Task: estimate the r²SCAN result for Bi2O3 (bismuth(III) oxide) [#6].
Answer: cell volume 86.90 Å³ and number of formula units Z 1

Q: What does PET-OMat-S (machine-learned potential) give for FeB (iron monoboride) [#62]?
A: The cell volume is 63.76 Å³ and the number of atoms in the cell is 8.